{"formula": "Mn₂Fe₃Ni₅", "sg": "P4/mmm, #123", "xc": "MACE-MPA-0 (machine-learned potential)", "formation energy [eV/atom]": -0.03}
{"formula": "AgP₃O₈", "sg": "C2/m, #12", "case": "hole transport", "xc": "r2SCAN + SOC", "remark": "The holes are so heavy that they may hop rather than move in bands, which the calculation assumes", "highest power factor over relaxation time (300 K) [×10¹⁰ W/(m K² s)]": 10, "highest power factor over relaxation time (600 K) [×10¹⁰ W/(m K² s)]": 8.5, "highest power factor over relaxation time (900 K) [×10¹⁰ W/(m K² s)]": 6.7}
{"formula": "CaRh4Sb2", "sg": "P42/mnm", "xc": "r2SCAN meta-GGA", "plasma frequency [eV]": 3.80, "rms Fermi velocity [×10⁵ m/s]": 4.17, "resistivity times mean free path [×10⁻¹⁶ Ω m²]": 14.8, "lowest plasma frequency [eV]": 2.68, "highest plasma frequency [eV]": 5.38, "resistivity times mean free path along best axis [×10⁻¹⁶ Ω m²]": 7.32}
{"formula": "non-crystalline 57SiO₂·26.6Al₂O₃·16.5HfO₂", "xc": "r2SCAN+rVV10", "remark": "a learned potential made the glass; this method failed its lab check; its conductivities tend to be low", "Allen-Feldman thermal conductivity (100 K) [W/(m K)]": 0.386, "Allen-Feldman thermal conductivity (150 K) [W/(m K)]": 0.561, "Allen-Feldman thermal conductivity (200 K) [W/(m K)]": 0.689, "Allen-Feldman thermal conductivity (250 K) [W/(m K)]": 0.783, "Allen-Feldman thermal conductivity (400 K) [W/(m K)]": 0.948, "Allen-Feldman thermal conductivity (500 K) [W/(m K)]": 1.01}
{"formula": "Ti₃SiN₂", "sg": "P6₃/mmc, #194", "xc": "r2SCAN meta-GGA", "phonon-limited resistivity at 300 K along the best direction in r2SCAN, with any correction for spin-orbit coupling [μΩ cm]": 49.36, "product of density and phonon-limited resistivity at 300 K [μΩ cm g/cm³]": 257.9}
{"formula": "Nd(HF)(BF₄)₂F", "sg": "P2₁/m, #11", "xc": "r2SCAN meta-GGA", "electronic permittivity": 1.99, "ionic permittivity": 3.46, "refractive index": 1.41, "birefringence": 0.008, "reflectance below the gap": 0.029, "electronic polarisability [Å³ per formula unit]": 10.0}
{"formula": "Pb₂AlTaO₆", "sg": "Fm3̄m, #225", "xc": "SevenNet-l3i5 (machine-learned potential)", "volume [Å³/atom]": 12.4}
{"formula": "CsAgS4", "sg": "P212121", "xc": "r2SCAN+rVV10", "energy above hull [meV/atom]": 4, "cohesive energy [eV/atom]": 3.20, "density [g/cm³]": 3.79}